Compound	Symmetry	observed	Functional	Result
LaAg₂Au₂	No. 71	-	vdW-DF-C09	formation energy per atom -0.36 eV atom⁻¹
Ba2ZrS4	I4/mmm	-	HSE06 with spin-orbit coupling where it matters, averaged at 300 K, over all directions	average effective mass of holes with the HSE06 hybrid functional 0.97 m0
Rb₅AuAs₂	No. 194	-	r²SCAN+rVV10	average atomic basin volume of rubidium from Bader analysis 32.1 Å^3; average atomic basin volume of gold from Bader analysis 36.1 Å^3; average atomic basin volume of arsenic from Bader analysis 49.8 Å^3
GAG (Gd₃Al₅O₁₂)	No. 164	Gd3Al5O12 (garnet, Ia-3d): optical gap 5.87 eV (UV/vis absorption)	r2SCAN meta-GGA	theoretical bandgap energy 4.00 eV